Simulation summary

We ran DFT-r2SCAN on La2Pt2Au (P4/mbm) and found that its V<sub>zz</sub> at the La nucleus is -5.65 ×10²¹ V/m², its abs(C<sub>Q</sub>) for La is 28.2 MHz and its highest La NQR frequency is 5.66 MHz.